crystal  space group  method  result
CaNiAl4  Cmcm, no. 63  r2SCAN  unit cell volume (Z = 4) 418.3 Å³
ZrRhGe  Pnma  PET-MAD-S 1.6 (machine-learned potential)  unit cell volume (Z = 4) 200.9 Å³; volume per atom 16.74 Å³
GdPt2Cu3  R3m, no. 160  r2SCAN+rVV10  unit cell volume (hexagonal axes) 273.1 Å³; number of atoms in the cell 18
Fe6Co5Ni  Cmmm, no. 65  PET-OMat-S (machine-learned potential)  unit cell volume (Z = 2) 275.5 Å³
C25H23NO  C2  rVV10  unit cell volume (200 atoms) 1828 Å³
NiP2TiSe6  C2, no. 5  rev-vdW-DF2  unit cell volume (Z = 2) 453.1 Å³
Ra2CoPoO6  Fm-3m  r2SCAN+U  unit cell volume 596.8 Å³; number of atoms in the cell 40
NaTl3Tc2O8  C2/m  r2SCAN  unit cell volume 492.8 Å³; number of formula units Z 2
MgZr3Cu2NiAl2  Amm2, no. 38  AM05  unit cell volume (Z = 2) 297.1 Å³
NaH (sodium hydride)  Fm-3m, no. 225  r2SCAN+D4  unit cell volume (8 atoms) 109.3 Å³; volume per atom 13.66 Å³
TaWRe  I4mm, no. 107  r2SCAN  unit cell volume (6 atoms) 96.72 Å³
TlSbO3  R-3, no. 148  optB86b-vdW  unit cell volume (hexagonal axes) 534.9 Å³; number of atoms in the cell 30; volume per atom 17.83 Å³
Ta2Mo3  I4/mmm, no. 139  SevenNet-0 (machine-learned potential)  unit cell volume 167.8 Å³; number of formula units Z 2
CaAl2Ge2  P-3m1  PBE  unit cell volume 110.3 Å³; number of atoms in the cell 5; volume per atom 22.05 Å³
CsF2  I4/mmm, no. 139  HISS  unit cell volume 126.9 Å³; number of atoms in the cell 6
Sc5BiTe4  Immm, no. 71  PBEsol  unit cell volume (20 atoms) 495.5 Å³; volume per atom 24.78 Å³